First-principles data

potassium orthosilicate (P21/c, monoclinic) by DFT-r2SCAN => linear pressure coefficient of E_g 134 meV/GPa, theoretical ∂E_g/∂(ln V) -5.13 eV, theoretical hydrostatic deformation potential of the lowest direct gap (dE/d ln V) -5.42 eV, bulk modulus −V(∂P/∂V) 38.2 GPa
cobalt(III) oxide (Pbcn, orthorhombic) by r2SCAN+U => linear pressure coefficient of E_g 6.6 meV/GPa, theoretical ∂E_g/∂(ln V) -1.84 eV, theoretical hydrostatic deformation potential of the lowest direct gap (dE/d ln V) -1.85 eV, bulk modulus −V(∂P/∂V) 279 GPa
cesium aluminum sulfate (P-3m1, trigonal) by DFT-r2SCAN => linear pressure coefficient of E_g 149 meV/GPa, theoretical ∂E_g/∂(ln V) -4.91 eV, theoretical hydrostatic deformation potential of the lowest direct gap (dE/d ln V) -4.91 eV, bulk modulus −V(∂P/∂V) 33.0 GPa
CaTa4O11 (P6322, hexagonal) by DFT-r2SCAN => linear pressure coefficient of E_g 19.7 meV/GPa, theoretical ∂E_g/∂(ln V) -3.70 eV, theoretical hydrostatic deformation potential of the lowest direct gap (dE/d ln V) -3.67 eV, bulk modulus −V(∂P/∂V) 188 GPa
rubidium tungstate (C2/m, monoclinic) by DFT-r2SCAN => linear pressure coefficient of E_g 104 meV/GPa, theoretical ∂E_g/∂(ln V) -2.97 eV, theoretical hydrostatic deformation potential of the lowest direct gap (dE/d ln V) -3.36 eV, bulk modulus −V(∂P/∂V) 28.4 GPa
AgInGeO4 (I-4, tetragonal) by DFT-r2SCAN => linear pressure coefficient of E_g -49.0 meV/GPa, theoretical ∂E_g/∂(ln V) 2.80 eV, theoretical hydrostatic deformation potential of the lowest direct gap (dE/d ln V) 1.46 eV, bulk modulus −V(∂P/∂V) 57.2 GPa
MgHfN2 (I41/amd) by DFT-r2SCAN => linear pressure coefficient of E_g -13.1 meV/GPa, theoretical ∂E_g/∂(ln V) 2.64 eV, theoretical hydrostatic deformation potential of the lowest direct gap (dE/d ln V) 2.64 eV, bulk modulus −V(∂P/∂V) 201 GPa
IrSi3P2 (P1, triclinic) by DFT-r2SCAN => linear pressure coefficient of E_g 16.3 meV/GPa, theoretical ∂E_g/∂(ln V) -2.28 eV, theoretical hydrostatic deformation potential of the lowest direct gap (dE/d ln V) -4.09 eV, bulk modulus −V(∂P/∂V) 140 GPa